Calculated properties

[HSE06 with spin–orbit coupling] ThNI (thorium nitride iodide) [P4/nmm], conduction electrons: thermoelectric power at 900 K and a carrier density of 1e+18 cm⁻³ = -644 uV/K, thermoelectric power at 900 K and a carrier density of 1e+19 cm⁻³ = -446 uV/K, thermoelectric power at 900 K and a carrier density of 1e+20 cm⁻³ = -259 uV/K, thermoelectric power at 900 K and a carrier density of 1e+21 cm⁻³ = -136 uV/K
[r2SCAN meta-GGA] CeBi2Cu2O4S2 [I4/mmm]: occupation n_5d per Ce atom = 1.3, mean energy of the filled cerium 5d states measured from the Fermi level = -5.01 eV, occupation n_4f per Ce atom = 0.9, mean energy of the filled cerium 4f states measured from the Fermi level = -2.42 eV, occupation n_6s per Bi atom = 1.8, mean energy of the filled bismuth 6s states measured from the Fermi level = -10.09 eV
[HSE06 hybrid DFT] lithium niobate-type magnesium titanate, titanium vacancy (remark: further charges may be stable): (0/4-) level relative to the valence band maximum = 2.24 eV, (0/4-) level's depth below the conduction band minimum = 2.87 eV
[r2SCAN meta-GGA] YNi4In8 [I4/mmm]: bulk modulus B = 98 GPa
[r2SCAN+U] Rb2HgNiF6 [Fm-3m]: E(VB) − E(VB−1) in the spin channel of the valence-band maximum = 0.51 eV
[r2SCAN meta-GGA] Sc7N [P63/mmc]: ΔH_f = -0.53 eV per atom
[r2SCAN meta-GGA] TiPt9In2 [P4/mmm]: average Bader volume of Ti = 8.7 Å3, average Bader volume of Pt = 17.2 Å3, average Bader volume of In = 12.8 Å3
[r2SCAN meta-GGA] CaMgZnGa2 [I-4m2]: absolute value of the nuclear quadrupole coupling constant of magnesium = 3.45 MHz, highest ν_NQR(Mg) = 1.03 MHz, electric field gradient V_zz at Zn = -0.94 ×10²¹ V/m², η of the EFG at Zn = 0.00, absolute value of the nuclear quadrupole coupling constant of zinc = 2.78 MHz, highest ν_NQR(Zn) = 0.835 MHz
[r2SCAN with HSE06 band edges] tetragonal lanthanum oxyfluoride, fluorine vacancy, in the growth regime where the defect forms most readily (remark: further charges may be stable): formation energy at the VBM for charge state +1 = -3.99 eV, formation energy at the VBM for charge state -1 = 5.55 eV
[r2SCAN with spin–orbit coupling] HoB2C2 [P4/mbm], hole carriers (remark: The undoped crystal's own electrons and holes change the coefficient by 10 μV/K or more up to 10²¹ per cm³ at 300 K, up to 10²¹ at 600 K and up to 10²¹ at 900 K, and the second set's often at heavier doping and lower temperature too. Those values, of which some even have their sign reversed, hang on the overlap, and on giving electrons and holes the same relaxation time. r2SCAN can close a real gap. In the DFT code and without spin-orbit coupling, HSE06 gives these bands no gap): thermoelectric power at 600 K and a carrier density of 1e+18 cm⁻³ = -10 uV/K, thermoelectric power at 600 K and a carrier density of 1e+19 cm⁻³ = -10 uV/K, thermoelectric power at 600 K and a carrier density of 1e+20 cm⁻³ = -10 uV/K, thermoelectric power at 600 K and a carrier density of 1e+21 cm⁻³ = -11 uV/K
[r2SCAN+rVV10 and r2SCAN] ordered Mg0.5Hg0.5Se [Pmn2_1]: Raman shift of the strongest line = 64 cm-1, integrated intensity of the strongest Raman line as a percentage of the total = 44, Raman scattering efficiency S of the strongest mode = 1100 ×10⁻⁹ per cm per sr, summed Raman efficiency ΣS_i (all peaks) = 2500 ×10⁻⁹ per cm per sr, ⟨ε_∞⟩ = 6.72
[r2SCAN meta-GGA] Mg4Pd15Bi [P4/mmm]: shear modulus G = 41.3 GPa, Young's modulus = 113 GPa, ν = 0.37, mass per unit volume = 10.1 g/cm³, bulk modulus = 144 GPa, universal anisotropy index A^U = 1.7
[r2SCAN+U] TiTa3O6 [R-3], at 300 kelvin: phonon frequency at 50% of cumulative κ_lat (grain size 100 nm) = 67 cm-1, phonon frequency at 90% of cumulative κ_lat (grain size 100 nm) = 173 cm-1
[DFT (PBEsol)] Co2PtPdSi2 [P4mm]: average volume per atom = 12.4 Å³/atom
[r2SCAN meta-GGA] Nb0.5Tb0.5B2 [P6/mmm], random substitutional alloy: heat of mixing = -40.9 meV atom⁻¹, solid-solution interaction parameter W = -0.491 eV per shared site, mass per unit volume = 7.76 g/cm³, V/V_Vegard − 1 = -1.6 %
[DFT-LDA] NbFeAs [P-62m] (remark: not the ground state; without LO-TO splitting): highest Γ-point phonon frequency = 308 cm-1